Computed values

formula & symmetry & theory & bulk modulus [GPa] \\
\hline
Y2GaTe & Cmcm, No. 63 & r²SCAN+rVV10 & 69 \\
Cd3PdGa3Sn2 & P-62m, No. 189 & PET-MAD-S 1.6 (machine-learned potential) & 60 \\